Computed values

r²SCAN+U gives laihunite (Fe₃Si₂O₈) a vibrational entropy (50 K) of 6 J/(mol K), a vibrational entropy (100 K) of 39 J/(mol K), a vibrational entropy (200 K) of 124 J/(mol K), a vibrational entropy (298 K) of 202 J/(mol K), a vibrational entropy (600 K) of 384 J/(mol K) and a vibrational entropy (1000 K) of 537 J/(mol K).
r²SCAN gives Th6Mn23-type Hf₆Co₂₃ a vibrational entropy (50 K) of 61 J/(mol K), a vibrational entropy (100 K) of 246 J/(mol K), a vibrational entropy (200 K) of 606 J/(mol K), a vibrational entropy (298 K) of 861 J/(mol K), a vibrational entropy (600 K) of 1348 J/(mol K) and a vibrational entropy (1000 K) of 1711 J/(mol K).
r²SCAN predicts that MnCr2Se3S in Cm has a vibrational entropy (50 K) of 16.8 J/(mol K), a vibrational entropy (100 K) of 65.1 J/(mol K), a vibrational entropy (200 K) of 154.0 J/(mol K), a vibrational entropy (298 K) of 216.3 J/(mol K), a vibrational entropy (600 K) of 333.2 J/(mol K) and a vibrational entropy (1000 K) of 421.4 J/(mol K).
r²SCAN gives Ag₂GaBS₄ in I-4, No. 82 a vibrational entropy (50 K) of 39.2 J/(mol K), a vibrational entropy (100 K) of 91.2 J/(mol K), a vibrational entropy (200 K) of 176.8 J/(mol K), a vibrational entropy (298 K) of 240.8 J/(mol K), a vibrational entropy (600 K) of 368.8 J/(mol K) and a vibrational entropy (1000 K) of 468.0 J/(mol K).